| formula | symmetry | functional | elastic constant C44 [GPa] | elastic constant C55 [GPa] | elastic constant C66 [GPa] |
|---|---|---|---|---|---|
| Ba3Zn4Sn4 | #71 | DFT-r2SCAN | 29.4 | 33.2 | 28.3 |